Crystal & Symmetry & Functional & Result \\
\hline
La12Ni8O27 & Cm & r²SCAN+U & magnetic moment 0.00 μB/atom \\
YTi2As3 & I4/mmm & MS-B86bl & electronic DOS in a window of about ±0.2 eV centered on the Fermi energy 0.736 states/eV per atom \\